Simulation summary

We ran vdW-DF3-opt2 on FeAlSi2 (Cmcm) (+3% uniaxial strain along [001]) and found that its density of electronic states g(E) within roughly 0.2 eV on either side of the Fermi level is 0.370 states/eV per atom.

When the (101̄1) surface plane of Sr-Cu-Zn compound Sr₂Cu₁₅Zn₂ (R3̄m) is calculated with DFT (r2SCAN), the specific surface energy is 1.1 J m-2.

We ran r²SCAN+rVV10 with HSE06 band edges on a hafnium vacancy defect in HfI₄ (hafnium iodide) (C2/c) and found that its zero-phonon line for electron capture in charge state -1 is 1.18 eV, its lattice reorganization energy λ (e⁻ capture, initial q = -1) is 0.75 eV, its average vibrational quantum for electron capture by a centre of charge -1 is 13 meV, its Huang–Rhys factor S (lower bound, electron capture, q = -1) is 59.5 and its classical nonradiative multiphonon (NMP) barrier for electron capture in charge state -1 is 0.06 eV.

When CaZnO₂ (calcium zinc oxide) (Pna2₁) is calculated with DFT (r2SCAN), the elastic shear modulus is 20.1 GPa, the Young's modulus E is 55.9 GPa, the Poisson ratio is 0.39, the theoretical density is 4.04 g/cm^3, the bulk modulus −V(∂P/∂V) is 66.5 GPa and the A^U is 5.4.